First-principles data

[mBEEF] InGaB2As4 (Amm2): volume per atom = 19.1 Å³ per atom